Compound  Space group  Theory  Result
ZnCu3Ca2  Fmmm, orthorhombic  DFT (r2SCAN)  width of the hyperbolic frequency range 0.00 eV; average imaginary part of the interband relative permittivity (800–2500 nm) 15
K2ClF6  C2/m, monoclinic  DFT (r2SCAN)  magnitude of the Cl quadrupole coupling constant 104 MHz; highest Cl NQR frequency 52.0 MHz